First-principles data

V$_2$CrFe in No. 225 by SevenNet-0 (machine-learned potential) => lowest optical phonon at the zone centre (negative if imaginary) 80.55 cm⁻¹